{"compound": "LaTeF", "space_group": "P6_3/mmc, No. 194", "method": "r²SCAN", "density [g/cm³]": 6.492, "mean distance to the nearest neighbour [Å]": 2.782, "lattice constant a [Å]": 4.311, "lattice constant c [Å]": 9.074, "mean distance from the Te site to its 12 nearest neighbours [Å]": 3.368}
{"compound": "NbIr3/diamond(001)", "method": "r²SCAN with HSE06 band edges", "remark": "this method failed its lab check", "electron barrier [eV]": 4.29, "hole barrier [eV]": 1.01}
{"compound": "Li3AsO4", "space_group": "P-43n", "method": "PBEsol", "volume [Å³/atom]": 10}
{"compound": "BiBa4SbO8", "space_group": "Cmmm, No. 65", "method": "r²SCAN", "electron mass (along a) [m_e]": 0.33, "electron mass (along c) [m_e]": 0.61, "electron mass (along b) [m_e]": 1.1}
{"compound": "SmTe3", "space_group": "Cmcm, No. 63", "method": "r²SCAN+D4", "exfoliation energy [meV/Å²]": 19.1}
{"compound": "Ga3Y6In2Si", "space_group": "I4mm, No. 107", "method": "HSE06", "density of states within about 0.4 eV of the Fermi level [states/eV per atom]": 0.540}
{"compound": "Fe4NiRh5", "space_group": "P4/mmm", "method": "r²SCAN", "volume [Å³/atom]": 13}
{"compound": "CdSb2F12", "space_group": "P-1, No. 2", "method": "r²SCAN+rVV10 shifted to the HSE06 gap", "onset of direct absorption at 1 per μm [eV]": 6.72, "calculated onset above band gap [eV]": 0.19, "onset of direct absorption at 10 per μm [eV]": 7.46, "direct absorption at 589 nm [per μm]": 0.00, "efficiency of an ideal solar cell 0.5 μm thick by direct absorption [%]": 0.0}
{"compound": "Ga3AgPt4La2", "space_group": "P-4m2, No. 115", "method": "r²SCAN", "plasma frequency [eV]": 3.96, "rms Fermi velocity [×10⁵ m/s]": 5.65, "resistivity times mean free path [×10⁻¹⁶ Ω m²]": 18.5, "lowest plasma frequency [eV]": 3.57, "highest plasma frequency [eV]": 4.14, "resistivity times mean free path along best axis [×10⁻¹⁶ Ω m²]": 16.3}
{"compound": "InCoBa2O5", "space_group": "P2_1, No. 4", "method": "HSE06", "calculated least direct gap [eV]": 3.30}
{"compound": "TiBaP2S8", "space_group": "P-3, No. 147", "system": "ε_biax = +1.5% in the (0001) plane", "method": "PBEsol+DMFT", "largest lasting moment of a d shell in the paramagnet [μB]": 0.022, "largest instantaneous moment of a d shell [μB]": 1.444}
{"compound": "Ga5CrY", "space_group": "P4/mmm, No. 123", "method": "r²SCAN", "elastic constant (C11) [GPa]": 147, "elastic constant (C12) [GPa]": 13.4, "elastic constant (C13) [GPa]": 57.4, "elastic constant (C33) [GPa]": 139, "elastic constant (C44) [GPa]": 59.8, "elastic constant (C66) [GPa]": 34.6}
{"compound": "K2NiF4-type NiLa2O4", "system": "Ni(2p) photoemission peak, reference: NiAl, in space group 221", "method": "r²SCAN", "initial state part of the shift [eV]": -0.42}
{"compound": "Cu2La2Ca", "space_group": "P4/mbm, No. 127", "method": "r²SCAN", "reflectance (450 nm) [%]": 47, "reflectance (550 nm) [%]": 57, "reflectance (633 nm) [%]": 61, "reflectance (650 nm) [%]": 63}
{"compound": "C12H9Cl2CuN3S", "space_group": "Cc, No. 9", "method": "r²SCAN+rVV10", "site moments (Cu) [μB]": 0.58}
{"compound": "Tl6ICl5", "space_group": "C2/m", "method": "r²SCAN+rVV10", "hole mass (at 6° from [10−1]) [m_e]": 0.34, "hole mass (at 8° from [101]) [m_e]": 0.61, "hole mass (along b) [m_e]": 0.62}
{"compound": "ZnCo3Mn5V3", "space_group": "P3m1, No. 156", "system": "fixed Nb3Mn5Co3Zn cell", "method": "PBEsol", "remark": "doubtful", "mean distance to the nearest neighbour [Å]": 2.433, "mean distance from the V site to its 16 nearest neighbours [Å]": 2.781}
{"compound": "ordered TlSe0.5S0.5", "space_group": "Fmmm, No. 69", "method": "HSE06", "calculated least direct gap [eV]": 1.28, "calculated band gap with spin-orbit coupling [eV]": 0.66, "calculated least direct gap with spin-orbit coupling [eV]": 1.04}
{"compound": "PbNa2I4", "space_group": "Cmmm, No. 65", "system": "iodine vacancy, 4g site at (0.24, 0, 0)", "method": "r²SCAN+rVV10 with HSE06 band edges", "remark": "further charges may be stable", "zero phonon line (hole capture at charge 0) [eV]": 2.14, "relaxation energy (hole capture at charge 0) [eV]": 0.94, "mean phonon energy (hole capture at charge 0) [meV]": 10, "lower bound on the Huang Rhys factor (hole capture at charge 0)": 95.8, "classical barrier to nonradiative capture (hole capture at charge 0) [eV]": 0.39, "emission peak if radiative (hole capture at charge 0) [eV]": 1.20}
{"compound": "C10H22MgO2", "space_group": "C2/c", "method": "HSE06", "calculated band gap [eV]": 4.6}
{"compound": "Pu2Tl3Br8", "space_group": "C2/m, No. 12", "method": "r²SCAN+rVV10", "site moments (Pu) [μB]": 5.16}
{"compound": "CrSc2Tl3Se6", "space_group": "C2/m, No. 12", "method": "r²SCAN+rVV10", "distance to the next valence band of its spin [eV]": 0.88}
{"compound": "FeB", "space_group": "Pnma", "observed": "density 6.75 g/cm³", "method": "PBEsol", "density [g/cm³]": 7.18, "energy above competing phases [meV/atom]": -60, "states at Fermi level [per eV per atom]": 0.82}
{"compound": "Al2CdO4", "space_group": "P2_1/m, No. 11", "system": "ε_biax = +1% in the (001) plane", "method": "PBEsol", "volume [Å³/atom]": 10}
{"compound": "ScLaS3", "space_group": "Pnma, No. 62", "system": "electrons in the conduction band", "method": "r²SCAN + spin-orbit coupling", "Seebeck coefficient at 600 K (doping 1e+18 per cm³) [μV/K]": -710, "Seebeck coefficient at 600 K (doping 1e+19 per cm³) [μV/K]": -513, "Seebeck coefficient at 600 K (doping 1e+20 per cm³) [μV/K]": -320, "Seebeck coefficient at 600 K (doping 1e+21 per cm³) [μV/K]": -147}
{"compound": "IrFeCuO6", "space_group": "C2/c, No. 15", "method": "r²SCAN+U", "field gradient Vzz (Cu) [×10²¹ V/m²]": -16.1, "field gradient's asymmetry (Cu)": 0.81, "quadrupole coupling size (Cu) [MHz]": 85.8, "highest NQR line (Cu) [MHz]": 47.3, "field gradient Vzz (Fe) [×10²¹ V/m²]": 1.18, "field gradient's asymmetry (Fe)": 0.41}
{"compound": "LaGdUO6", "space_group": "C2/m", "method": "r²SCAN", "density [g/cm³]": 8.42, "energy above competing phases [meV/atom]": 11, "cohesive energy [eV/atom]": 7.05}
{"compound": "Ti3NiAl2C", "space_group": "Fd-3m", "method": "r²SCAN", "nearest neighbours (Ti–C) [Å]": 2.15, "nearest neighbours (Ni–Al) [Å]": 2.46}
{"compound": "AlLaLi2Se4", "space_group": "I-42m, No. 121", "method": "r²SCAN", "hydrostatic piezoelectric coefficient [pC/N]": 0.0, "largest piezoelectric shear coefficient [pC/N]": 13.6, "largest coupling of a shear thickness vibration [%]": 0.5}
{"compound": "amorphous Sb35Te65", "method": "r²SCAN+rVV10", "remark": "a learned potential made the glass", "harmonic heat capacity (100 K) [J/(g K)]": 0.170, "harmonic heat capacity (150 K) [J/(g K)]": 0.185, "harmonic heat capacity (200 K) [J/(g K)]": 0.190, "harmonic heat capacity (250 K) [J/(g K)]": 0.193, "harmonic heat capacity (300 K) [J/(g K)]": 0.195, "harmonic heat capacity (400 K) [J/(g K)]": 0.196}
{"compound": "CuNi6Fe2", "space_group": "C2/m, No. 12", "method": "r²SCAN", "magnetisation [T]": 1.18, "spin polarisation at Fermi level [%]": -58}
{"compound": "LiNaSiF6", "space_group": "P312, No. 149", "method": "r²SCAN", "volume [Å³/atom]": 11}